Computed values

perovskite GdO<sub>3</sub>Sc, at the r²SCAN equilibrium geometry
functional: r2SCAN with its own U and V
local spin moment on Gd: 6.85 Bohr magnetons